formula  symmetry  method  result
orthorhombic Ca5Al2As6  Pbam, no. 55  r2SCAN  Al 3p PDOS per atom integrated over occupied states 2.0; As 4s PDOS per atom integrated over occupied states 1.7; occupied As 4s band center relative to the valence band maximum -10.51 eV; As 4p PDOS per atom integrated over occupied states 4.4; occupied As 4p band center relative to the valence band maximum -2.29 eV
cubic CaCu4In  F-43m, no. 216  r2SCAN  Cu 3d PDOS per atom integrated over occupied states 9.8; normalized first moment of the occupied Cu 3d projected density of states about E_F -2.90 eV; In 5s PDOS per atom integrated over occupied states 1.4; normalized first moment of the occupied In 5s projected density of states about E_F -5.73 eV; In 5p PDOS per atom integrated over occupied states 3.0; normalized first moment of the occupied In 5p projected density of states about E_F -2.56 eV
hexagonal ScRu6Ge6  P6/mmm, no. 191  r2SCAN  Ge 4p PDOS per atom integrated over occupied states 2.6; normalized first moment of the occupied Ge 4p projected density of states about E_F -3.96 eV
Mg3IrSi3  C2/m  r2SCAN  Ir 5d PDOS per atom integrated over occupied states 8.4; normalized first moment of the occupied Ir 5d projected density of states about E_F -3.49 eV; Si 3p PDOS per atom integrated over occupied states 3.5; normalized first moment of the occupied Si 3p projected density of states about E_F -3.81 eV
monoclinic C6H6Cl2FeN2S2  C2/c, no. 15  r2SCAN+rVV10  Fe 3d PDOS per atom integrated over occupied states 6.2; occupied Fe 3d band center relative to the valence band maximum -3.28 eV; C 2p PDOS per atom integrated over occupied states 2.8; occupied C 2p band center relative to the valence band maximum -6.76 eV; N 2p PDOS per atom integrated over occupied states 3.5; occupied N 2p band center relative to the valence band maximum -6.33 eV
orthorhombic NaLiGeSe3  Cmcm, no. 63  r2SCAN+rVV10  Ge 4s PDOS per atom integrated over occupied states 1.3; occupied Ge 4s band center relative to the valence band maximum -9.93 eV; Ge 4p PDOS per atom integrated over occupied states 2.3; Se 4p PDOS per atom integrated over occupied states 4.7; occupied Se 4p band center relative to the valence band maximum -2.45 eV
Ca3Cr3(AsO4)4  P21/c  r2SCAN+U  O 2p PDOS per atom integrated over occupied states 5.1; occupied O 2p band center relative to the valence band maximum -4.77 eV
rhombohedral Rb2KGa3F12  R-3m, no. 166  r2SCAN  Rb 4p PDOS per atom integrated over occupied states 6.0; occupied Rb 4p band center relative to the valence band maximum -6.55 eV; K 3p PDOS per atom integrated over occupied states 6.0; occupied K 3p band center relative to the valence band maximum -8.76 eV; Ga 4s PDOS per atom integrated over occupied states 0.4; occupied Ga 4s band center relative to the valence band maximum -4.97 eV
orthorhombic Sc4TeSe3  Pmmm, no. 47  r2SCAN  Sc 3d PDOS per atom integrated over occupied states 2.0; normalized first moment of the occupied Sc 3d projected density of states about E_F -3.09 eV; Te 5s PDOS per atom integrated over occupied states 1.7; normalized first moment of the occupied Te 5s projected density of states about E_F -13.12 eV; Te 5p PDOS per atom integrated over occupied states 4.7; normalized first moment of the occupied Te 5p projected density of states about E_F -4.68 eV
orthorhombic CaAgGa4  Cmcm, no. 63  r2SCAN  Ag 4d PDOS per atom integrated over occupied states 9.7; normalized first moment of the occupied Ag 4d projected density of states about E_F -5.85 eV; Ga 4s PDOS per atom integrated over occupied states 1.3; normalized first moment of the occupied Ga 4s projected density of states about E_F -6.09 eV; Ga 4p PDOS per atom integrated over occupied states 2.2; normalized first moment of the occupied Ga 4p projected density of states about E_F -3.40 eV
KScGeTe3  P21/m  r2SCAN+rVV10  K 3p PDOS per atom integrated over occupied states 6.0; occupied K 3p band center relative to the valence band maximum -14.39 eV; Sc 3d PDOS per atom integrated over occupied states 1.7; occupied Sc 3d band center relative to the valence band maximum -2.19 eV; Ge 4s PDOS per atom integrated over occupied states 1.7; occupied Ge 4s band center relative to the valence band maximum -7.77 eV
monoclinic Na2PbPuSe4  P2/m, no. 10  r2SCAN+rVV10  Se 4p PDOS per atom integrated over occupied states 4.7; occupied Se 4p band center relative to the valence band maximum -2.03 eV
tetragonal Th2CuAuAl6  P4mm, no. 99  r2SCAN  Au 5d PDOS per atom integrated over occupied states 9.5; normalized first moment of the occupied Au 5d projected density of states about E_F -6.33 eV; Al 3p PDOS per atom integrated over occupied states 2.2; normalized first moment of the occupied Al 3p projected density of states about E_F -3.56 eV
orthorhombic Fe2ScO2(BO3)  Pbam, no. 55  r2SCAN+U  Fe 3d PDOS per atom integrated over occupied states 6.2; occupied Fe 3d band center relative to the valence band maximum -3.68 eV; Sc 3d PDOS per atom integrated over occupied states 1.2; occupied Sc 3d band center relative to the valence band maximum -4.88 eV; B 2p PDOS per atom integrated over occupied states 1.0; occupied B 2p band center relative to the valence band maximum -6.51 eV
tetragonal La2YPd4Sn3  P-4m2, no. 115  r2SCAN  Pd 4d PDOS per atom integrated over occupied states 9.3; normalized first moment of the occupied Pd 4d projected density of states about E_F -3.31 eV; Sn 5s PDOS per atom integrated over occupied states 1.3; normalized first moment of the occupied Sn 5s projected density of states about E_F -7.71 eV; Sn 5p PDOS per atom integrated over occupied states 2.9; normalized first moment of the occupied Sn 5p projected density of states about E_F -2.58 eV
tetragonal K3ZnCl5  I4/mcm, no. 140  r2SCAN+rVV10  K 3p PDOS per atom integrated over occupied states 6.0; occupied K 3p band center relative to the valence band maximum -11.68 eV; Zn 3d PDOS per atom integrated over occupied states 10; occupied Zn 3d band center relative to the valence band maximum -5.39 eV; Cl 3p PDOS per atom integrated over occupied states 5.7; occupied Cl 3p band center relative to the valence band maximum -1.50 eV
Cr5O12  Pbcn  r2SCAN+U  Cr 3d PDOS per atom integrated over occupied states 3.9; occupied Cr 3d band center relative to the valence band maximum -3.54 eV; O 2p PDOS per atom integrated over occupied states 4.7; occupied O 2p band center relative to the valence band maximum -3.05 eV
CeFeGe3  I4mm  r2SCAN  Ge 4s PDOS per atom integrated over occupied states 1.4; normalized first moment of the occupied Ge 4s projected density of states about E_F -8.52 eV; Ge 4p PDOS per atom integrated over occupied states 2.6; normalized first moment of the occupied Ge 4p projected density of states about E_F -3.20 eV
tetragonal Th2Pd2In  P4/mbm, no. 127  r2SCAN  In 5s PDOS per atom integrated over occupied states 1.2; normalized first moment of the occupied In 5s projected density of states about E_F -5.51 eV; In 5p PDOS per atom integrated over occupied states 2.1; normalized first moment of the occupied In 5p projected density of states about E_F -2.04 eV
trigonal SrYPd2Ga2  P-3m1, no. 164  r2SCAN  Y 4d PDOS per atom integrated over occupied states 2.0; normalized first moment of the occupied Y 4d projected density of states about E_F -2.63 eV; Pd 4d PDOS per atom integrated over occupied states 9.3; normalized first moment of the occupied Pd 4d projected density of states about E_F -3.25 eV; Ga 4s PDOS per atom integrated over occupied states 1.3; normalized first moment of the occupied Ga 4s projected density of states about E_F -6.33 eV
orthorhombic NbPt4  Imma, no. 74  r2SCAN  Nb 4d PDOS per atom integrated over occupied states 4.0; normalized first moment of the occupied Nb 4d projected density of states about E_F -3.86 eV; Pt 5d PDOS per atom integrated over occupied states 8.9; normalized first moment of the occupied Pt 5d projected density of states about E_F -3.90 eV
trigonal LiYbAlCl6  P-31c, no. 163  r2SCAN  Yb 5d PDOS per atom integrated over occupied states 0.8; occupied Yb 5d band center relative to the valence band maximum -6.26 eV; Yb 4f PDOS per atom integrated over occupied states 14; occupied Yb 4f band center relative to the valence band maximum -0.03 eV; Al 3p PDOS per atom integrated over occupied states 0.8; occupied Al 3p band center relative to the valence band maximum -7.48 eV
tetragonal TaW8  I4/mmm, no. 139  r2SCAN  Ta 5d PDOS per atom integrated over occupied states 4.0; normalized first moment of the occupied Ta 5d projected density of states about E_F -2.75 eV; W 5d PDOS per atom integrated over occupied states 4.9; normalized first moment of the occupied W 5d projected density of states about E_F -3.03 eV
tetragonal La2MgRh4Bi3  P-4m2, no. 115  r2SCAN  La 5d PDOS per atom integrated over occupied states 2.1; normalized first moment of the occupied La 5d projected density of states about E_F -2.34 eV; La 4f PDOS per atom integrated over occupied states 0.2; normalized first moment of the occupied La 4f projected density of states about E_F -1.64 eV; Rh 4d PDOS per atom integrated over occupied states 8.5; normalized first moment of the occupied Rh 4d projected density of states about E_F -2.36 eV
orthorhombic Sc3Mo2Ge4  Pnma, no. 62  r2SCAN  Ge 4p PDOS per atom integrated over occupied states 3.0; normalized first moment of the occupied Ge 4p projected density of states about E_F -3.25 eV
GaCrVO6  P42nm  r2SCAN+U  V 3d PDOS per atom integrated over occupied states 2.8; occupied V 3d band center relative to the valence band maximum -4.44 eV; O 2p PDOS per atom integrated over occupied states 4.8; occupied O 2p band center relative to the valence band maximum -3.41 eV
monoclinic K3TlPa2Te6  C2/m, no. 12  r2SCAN+rVV10  Pa 5f PDOS per atom integrated over occupied states 1.8; occupied Pa 5f band center relative to the valence band maximum -0.67 eV; Te 5s PDOS per atom integrated over occupied states 1.7; occupied Te 5s band center relative to the valence band maximum -10.66 eV; Te 5p PDOS per atom integrated over occupied states 4.6; occupied Te 5p band center relative to the valence band maximum -2.21 eV
Mg14HfCu  Amm2  r2SCAN  Hf 5d PDOS per atom integrated over occupied states 3.9; normalized first moment of the occupied Hf 5d projected density of states about E_F -1.26 eV; Cu 3d PDOS per atom integrated over occupied states 9.8; normalized first moment of the occupied Cu 3d projected density of states about E_F -2.87 eV
tetragonal BaMgIrIn2  P4/mmm, no. 123  r2SCAN  Ba 5p PDOS per atom integrated over occupied states 5.9; normalized first moment of the occupied Ba 5p projected density of states about E_F -14.38 eV; Ir 5d PDOS per atom integrated over occupied states 8.3; normalized first moment of the occupied Ir 5d projected density of states about E_F -2.93 eV; In 5s PDOS per atom integrated over occupied states 1.4; normalized first moment of the occupied In 5s projected density of states about E_F -5.79 eV
K4U3TiO12  I4/mmm  r2SCAN+U  Ti 3d PDOS per atom integrated over occupied states 1.9; occupied Ti 3d band center relative to the valence band maximum -3.19 eV; O 2p PDOS per atom integrated over occupied states 4.7; occupied O 2p band center relative to the valence band maximum -2.84 eV
tetragonal Yb2Fe3Si5  P4/mnc, no. 128  r2SCAN  Si 3p PDOS per atom integrated over occupied states 2.8; normalized first moment of the occupied Si 3p projected density of states about E_F -3.93 eV
tetragonal RbTlCaBr4  I4mm, no. 107  r2SCAN+rVV10  Rb 4p PDOS per atom integrated over occupied states 6.0; occupied Rb 4p band center relative to the valence band maximum -9.22 eV; Tl 6s PDOS per atom integrated over occupied states 2.0; occupied Tl 6s band center relative to the valence band maximum -3.35 eV; Tl 6p PDOS per atom integrated over occupied states 0.7; Br 4p PDOS per atom integrated over occupied states 5.7